At the r²SCAN level, Ti₅Ge₂Bi (I4/mcm) shows an electronic density of states N(EF) with SO coupling of 0.96 per eV per atom.

At the r²SCAN level, V2Rh3Ir3 (Amm2) shows an electronic density of states N(EF) with SO coupling of 0.46 per eV per atom and a cohesive energy Ec including the spin-orbit interaction of 6.02 eV/atom.

According to r2SCAN+rVV10, Na₃PaPu₂Te₆ (sodium protactinium plutonium telluride) (C2/m) has an electronic density of states N(EF) with SO coupling of 0.73 per eV per atom.

At the r2SCAN+rVV10 level, La₂Ru₂I (lanthanum ruthenium iodide) (P6₃/mmc) shows an electronic density of states N(EF) with SO coupling of 0.34 per eV per atom.

At the r²SCAN level, Ta2PdPt6 (C2/m) shows an electronic density of states N(EF) with SO coupling of 0.48 per eV per atom.

At the r²SCAN level, W₃NiIr₄ intermetallic (I4/mmm) shows an electronic density of states N(EF) with SO coupling of 0.52 per eV per atom and a cohesive energy Ec including the spin-orbit interaction of 6.86 eV/atom.

According to r²SCAN, HfFe₄Au intermetallic (F4̄3m) has an electronic density of states N(EF) with SO coupling of 0.39 per eV per atom.

At the r²SCAN level, Y₂₀Sn₁₂C (yttrium tin carbide) (P2/m) shows an electronic density of states N(EF) with SO coupling of 0.50 per eV per atom.

At the r²SCAN level, CaPd₄Au₈ intermetallic (I4/mmm) shows an electronic density of states N(EF) with SO coupling of 0.35 per eV per atom.

According to r²SCAN, TaCo₂Ir intermetallic (P4/mmm) has an electronic density of states N(EF) with SO coupling of 0.57 per eV per atom and a cohesive energy Ec including the spin-orbit interaction of 6.11 eV/atom.

At the r²SCAN level, Y₂PtCu₄Ga₃ intermetallic (P4̄m2) shows an electronic density of states N(EF) with SO coupling of 0.50 per eV per atom.

At the r2SCAN+rVV10 level, CsPd2Bi2 (C2/m) shows an electronic density of states N(EF) with SO coupling of 0.36 per eV per atom.

At the r²SCAN level, CaPt₂InSi (calcium platinum indium silicide) (P4/nmm) shows an electronic density of states N(EF) with SO coupling of 0.50 per eV per atom.

At the r²SCAN level, MgTiAu₂ intermetallic (Pmmm) shows an electronic density of states N(EF) with SO coupling of 0.51 per eV per atom.

According to r²SCAN, Sr₂Pt₅Cu₅ intermetallic (Pmmm) has an electronic density of states N(EF) with SO coupling of 0.37 per eV per atom.

According to r²SCAN, Pt2AuSn4 (R-3m) has an electronic density of states N(EF) with SO coupling of 0.29 per eV per atom.